DFT results

formula, symmetry, functional, volume [Å³/atom]
LiBaLaBr6, P-31c, r²SCAN+rVV10, 35.2